PBEsol run on In2CuNi3 (P-6m2), at 6 GPa finished: near-Fermi-level density of states (DOS, window half-width ≈ 0.2 eV) = 0.502 states/eV per atom